First-principles data

With r²SCAN, we obtain for Sb-121 Moessbauer spectrometry of SbP₄O₁₂ (P2₁, no. 4) a δ(Sb) relative to InSb of -2.20 mm/s, an antimony nuclear quadrupole coupling e²Qq of 5.41 mm/s, a principal EFG component Vzz at the Sb site of -12.3 ×10²¹ V/m² and a ηQ(Sb) of 0.15.
Calculations on Sb-121 Moessbauer spectrometry of SnPd₇Sb₂ (I4/mmm, no. 139) with r²SCAN yield a δ(Sb) relative to InSb of 1.48 mm/s, an antimony nuclear quadrupole coupling e²Qq of 3.79 mm/s, a principal EFG component Vzz at the Sb site of -8.64 ×10²¹ V/m² and a ηQ(Sb) of 0.00.
With r²SCAN+rVV10, we obtain for the 121Sb Mössbauer spectrum of Tl3LaSb2Se6 (C2/m) a δ(Sb) relative to InSb of -7.85 mm/s, an antimony nuclear quadrupole coupling e²Qq of 0.91 mm/s, a principal EFG component Vzz at the Sb site of -2.07 ×10²¹ V/m² and a ηQ(Sb) of 0.34.
With r²SCAN+rVV10, we obtain for Sb-121 Moessbauer spectrometry of SbTeI (antimony telluroiodide) (C2/m, no. 12) a δ(Sb) relative to InSb of -5.92 mm/s, an antimony nuclear quadrupole coupling e²Qq of 6.88 mm/s, a principal EFG component Vzz at the Sb site of -15.7 ×10²¹ V/m² and a ηQ(Sb) of 0.11.
Calculations on Sb-121 Moessbauer spectrometry of Pd₅LaCaSb₂ (P4/mmm, no. 123) with r²SCAN yield a δ(Sb) relative to InSb of 1.94 mm/s, an antimony nuclear quadrupole coupling e²Qq of -9.32 mm/s, a principal EFG component Vzz at the Sb site of 21.3 ×10²¹ V/m² and a ηQ(Sb) of 0.00.
Calculations on Sb-121 Moessbauer spectrometry of LaCaSb (I4/mmm, no. 139) with r²SCAN+rVV10 yield a δ(Sb) relative to InSb of 1.59 mm/s.
Calculations on Sb-121 Moessbauer spectrometry of Zr₃SbN (Cmcm, no. 63) with r²SCAN yield a δ(Sb) relative to InSb of 2.15 mm/s, an antimony nuclear quadrupole coupling e²Qq of -1.95 mm/s, a principal EFG component Vzz at the Sb site of 4.44 ×10²¹ V/m² and a ηQ(Sb) of 0.29.
Calculations on the 121Sb Mössbauer spectrum of CrNi9Sb2 (P4/mmm) with r²SCAN yield a δ(Sb) relative to InSb of 3.06 mm/s, an antimony nuclear quadrupole coupling e²Qq of -0.56 mm/s, a principal EFG component Vzz at the Sb site of 1.28 ×10²¹ V/m² and a ηQ(Sb) of 0.00.
With r²SCAN, we obtain for Sb-121 Moessbauer spectrometry of Pt₂Ca₅Sb (I4/mcm, no. 140) a δ(Sb) relative to InSb of 1.13 mm/s, an antimony nuclear quadrupole coupling e²Qq of -1.10 mm/s, a principal EFG component Vzz at the Sb site of 2.51 ×10²¹ V/m² and a ηQ(Sb) of 0.00.
With r²SCAN+rVV10, we obtain for Sb-121 Moessbauer spectrometry of C₁₂H₁₀I₃N₂Sb (P-1, no. 2) a δ(Sb) relative to InSb of -8.52 mm/s, an antimony nuclear quadrupole coupling e²Qq of -8.01 mm/s, a principal EFG component Vzz at the Sb site of 18.3 ×10²¹ V/m² and a ηQ(Sb) of 0.36.